Calculated properties

DFT-r2SCAN gives orthorhombic MgNiIr (#74) a resistivity × MFP, worst axis of 14.6 ×10⁻¹⁶ Ω m² and a spin polarisation of the current of -1 %.
DFT-r2SCAN predicts that orthorhombic MnPdAs (#62) has a resistivity × MFP, worst axis of 37.0 ×10⁻¹⁶ Ω m² and a spin polarisation of the current of 86 %.
DFT-r2SCAN predicts that tetragonal TiNbFe2 (#123) has a resistivity × MFP, worst axis of 8.23 ×10⁻¹⁶ Ω m² and a spin polarisation of the current of 37 %.
DFT-r2SCAN gives monoclinic Fe4Co (#12) a resistivity × MFP, worst axis of 11.5 ×10⁻¹⁶ Ω m² and a spin polarisation of the current of 68 %.
DFT-r2SCAN gives orthorhombic Mg8Rh2Ag (#65) a resistivity × MFP, worst axis of 19.8 ×10⁻¹⁶ Ω m².
DFT-r2SCAN predicts that tetragonal Ca2Ag3Zn5 (#115) has a resistivity × MFP, worst axis of 23.5 ×10⁻¹⁶ Ω m².
r2SCAN+rVV10 gives monoclinic ZnIrCl6 (#5) a resistivity × MFP, worst axis of 77.8 ×10⁻¹⁶ Ω m² and a spin polarisation of the current of -100 %.
DFT-r2SCAN gives ZrTi3Sb2 (Pmc21) a resistivity × MFP, worst axis of 41.1 ×10⁻¹⁶ Ω m².
DFT-r2SCAN gives orthorhombic Ni3As2 (#72) a resistivity × MFP, worst axis of 15.8 ×10⁻¹⁶ Ω m².
r2SCAN+U gives monoclinic Cu3GeBr2F6 (#12) a resistivity × MFP, worst axis of 232 ×10⁻¹⁶ Ω m² and a spin polarisation of the current of -100 %.
DFT-r2SCAN predicts that tetragonal Ca2MgPd3Ge4 (#115) has a resistivity × MFP, worst axis of 19.5 ×10⁻¹⁶ Ω m².
DFT-r2SCAN gives tetragonal Pd6AlSn (#123) a resistivity × MFP, worst axis of 13.8 ×10⁻¹⁶ Ω m².